crystal & space group & case & method & non-dissociative H2S adsorption energy with the r2SCAN functional [eV] \\
\hline
orthorhombic TmNiIn4 & Cmcm, orthorhombic & (1 1 2) slab & r2SCAN & -0.97 \\